Simulation summary

We ran DFT-r2SCAN on LaNiCu2Zn (Imm2) and found that its energy above hull is 67 meV/atom, its cohesive energy is 3.77 eV/atom, its states at Fermi level is 0.50 per eV per atom, its unenhanced Sommerfeld coefficient is 5.85 mJ/(mol K²) and its density is 7.66 g/cm³.
We ran PBEsol+DMFT on Nb3GaN (Cmcm) and found that its electronic heat capacity coefficient γ is 6.930 mJ/(mol K²).
When LaIn8 (I4/mmm) is calculated with DFT-r2SCAN, the energy above hull is 60 meV/atom, the cohesive energy is 2.78 eV/atom, the states at Fermi level is 0.54 per eV per atom, the unenhanced Sommerfeld coefficient is 11.52 mJ/(mol K²) and the density is 7.32 g/cm³.
We ran DFT-r2SCAN on Mg4Pt2Ga3 (C2/m) and found that its energy above hull is 68 meV/atom, its cohesive energy is 3.54 eV/atom, its states at Fermi level is 0.25 per eV per atom, its unenhanced Sommerfeld coefficient is 5.31 mJ/(mol K²), its density is 7.23 g/cm³ and its formation energy with spin-orbit coupling is -0.556 eV/atom.
When CaAg2In (Fm-3m) is calculated with PET-OMAD-S (machine-learned potential), the lowest optical phonon at the zone centre (negative if imaginary) is 72.54 cm⁻¹, the mean linear thermal expansion coefficient at 300 K is 26.48 10⁻⁶/K, the mean Grüneisen parameter at 300 K is 2.544, the heat capacity at constant pressure at 300 K is 102.92 J/(mol K) and the entropy at 298.15 K is 184.76 J/(mol K).
When TiAlCo4 (F-43m) is calculated with PBEsol+DMFT, the electronic heat capacity coefficient γ is 27.000 mJ/(mol K²).
When SrBi2Se4 (R-3m) is calculated with r²SCAN+rVV10, the vibrational entropy (50 K) is 53.2 J/(mol K), the vibrational entropy (100 K) is 133.7 J/(mol K), the vibrational entropy (200 K) is 241.5 J/(mol K), the vibrational entropy (298 K) is 308.7 J/(mol K), the vibrational entropy (600 K) is 429.1 J/(mol K) and the vibrational entropy (1000 K) is 517.3 J/(mol K).
We ran DFT-r2SCAN on Li3Pd (Fm-3m) and found that its energy above hull is 6 meV/atom, its cohesive energy is 2.47 eV/atom, its states at Fermi level is 0.25 per eV per atom, its unenhanced Sommerfeld coefficient is 2.36 mJ/(mol K²) and its density is 3.65 g/cm³.
We ran DFT-r2SCAN on amorphous Co59Fe28Y13 (remark: a learned potential made the glass) and found that its vibrational entropy at 300 K is 3.80 k_B per atom and its zero-point energy is 33.7 meV/atom.
When Ce3TiSb5 (P63/mcm) is calculated with r²SCAN+rVV10, the energy above hull is 0.0 meV/atom, the cohesive energy is 4.64 eV/atom, the states at Fermi level is 0.57 per eV per atom, the unenhanced Sommerfeld coefficient is 12.06 mJ/(mol K²), the density is 7.47 g/cm³ and the formation energy with spin-orbit coupling is -1.099 eV/atom.
When Ni2VSe3 (P21/m) is calculated with r²SCAN+rVV10, the energy above hull is 52 meV/atom, the cohesive energy is 4.37 eV/atom, the states at Fermi level is 0.49 per eV per atom, the unenhanced Sommerfeld coefficient is 6.96 mJ/(mol K²) and the density is 6.15 g/cm³.
When ZrFe4As2 (Pnnm) is calculated with PBEsol+DMFT at 600 K with a fixed double counting, the magnetic ions' share of the states at the poorer edge of the gap by DMFT, taken as 0 if there is no gap or a wide band sets it is 0.00 % and the electronic heat capacity coefficient by DMFT is 165.9 mJ/(mol K²).